First-principles data

formula & symmetry & functional & result \\
\hline
CdCN₂(112̄0)/SiGe(110) interface & - & r2SCAN+rVV10 & ideal work of separation 1.52 J m⁻²; minimum interfacial distance 1.80 Å; interface dipole (ID) -1.56 eV \\
IrCd₂ & Fm3̄m & DFT (r2SCAN) & V/N 21.2 Å³ per atom \\
Y₂ScGa₂ & C2/m & DFT (r2SCAN) & density of states at the Fermi level 0.60 per eV per atom \\
La₄Pt₅Au₂ & P2/m & DFT (r2SCAN) & absorptive part of the interband relative permittivity at 0.5 eV 55; absorptive part of the interband relative permittivity at 0.75 eV 39; absorptive part of the interband relative permittivity at 1 eV 27; absorptive part of the interband relative permittivity at 1.25 eV 22; absorptive part of the interband relative permittivity at 1.5 eV 17; absorptive part of the interband relative permittivity at 2 eV 10 \\